Calculated properties

According to hybrid DFT (HSE06), MgWO4 [P-43m] has a magnetic moment of 0.00 μB per formula unit.

According to PBEsol+SOC, Ge2NpPd2 [I4/mmm] (remark: other calculations of this phase find no net moment) has a total spin moment of 3.40 μB/formula unit.

At the mTASK level, CuFe2Pd9 [P4/mmm] shows a net magnetic moment of 10.07 μB per formula unit.

At the DFT (LDA) level, LiBi [P4/mmm] shows a total spin moment of 0.00 μB/formula unit.

According to r2SCAN+rVV10, AlInMgO4 [Imma] has a total spin moment per formula unit of 0.00 μB.

At the r2SCAN+U level, NiO10Te2V2 [P-1] shows a magnetic moment per formula unit of 0.00 μB.

At the r2SCAN+U level, K4NpO5 [P-1] shows a net magnetic moment of 0.00 μB/formula unit.

At the PBE+U level, LiO12V7 [C2/m] shows a total spin moment per formula unit of 0.00 μB.